KHf2S4 (P2/m) by r²SCAN+rVV10 -> imaginary dielectric function ε<sub>2</sub> (interband only) at 0.5 eV 1.0, imaginary dielectric function ε<sub>2</sub> (interband only) at 0.75 eV 0.19, imaginary dielectric function ε<sub>2</sub> (interband only) at 1 eV 0.05, imaginary dielectric function ε<sub>2</sub> (interband only) at 1.25 eV 0.01, imaginary dielectric function ε<sub>2</sub> (interband only) at 1.5 eV 0.01, imaginary dielectric function ε<sub>2</sub> (interband only) at 2 eV 0.05
dicobalt diphosphate (P2<sub>1</sub>/c) by AM05 (remark: not the ground state) -> theoretical energy separation between the highest filled and lowest empty states 0.000 eV
SrF<sub>2</sub>(110) [Fm-3m] on top of Ca<sub>3</sub>WO<sub>6</sub>(001) [P2<sub>1</sub>/c], fit 3 by r²SCAN+rVV10 -> work of separation per unit area 0.930 J m⁻², closest atomic contact across the interface 2.22 Å, interface dipole -0.478 eV
Sc2GeAt2 (R-3m), -3% biaxial strain in the (0001) plane by OFR2 -> N(E) within ~0.2 eV of E<sub>F</sub> 0.173 states/eV per atom